First-principles data

| Compound | Symmetry | Theory | Formation energy [eV per atom] |
|---|---|---|---|
| La$_2$Al$_{17}$ | No. 166 | DFT (PBEsol) | -0.16 |
| K$_3$MoO$_4$ | No. 14 | r2SCAN+U | -1.97 |